Simulation summary

r2SCAN+rVV10, harmonic, at constant volume gives IrPSe (P2₁3, cubic) a harmonic heat capacity at 298 K by r2SCAN of 64.8 J/(mol K).